Computed values

OFR2 run on hexagonal ZrNb₂N₃ (space group P6̄m2), S-on-N substitution (S_N) (site 1 of 3), 1 in 24 (remark: doubtful: it includes the strain energy of another functional's geometry) finished: substitutional energy = 3.1 eV
r2SCAN+rVV10 run on cubic Ba₆Ga₂NF (space group Fm3̄m) finished: E_form = -1.0 eV atom⁻¹
r2SCAN run on YScMgAg (space group P4mm) finished: mean Bader atomic volume of yttrium = 20.0 Å3, mean Bader atomic volume of scandium = 15.1 Å3, mean Bader atomic volume of magnesium = 25.2 Å3, mean Bader atomic volume of silver = 33.8 Å3
r2SCAN+rVV10 run on In₀.₈₆₇Ru₀.₁₃₃Sb (space group F4̄3m), disordered solid solution finished: ΔH_mix = 40.3 meV per atom, interaction parameter Ω = 0.698 eV per shared site, ρ = 5.87 g cm⁻³, volume in excess of the Vegard's law prediction = -0.1 %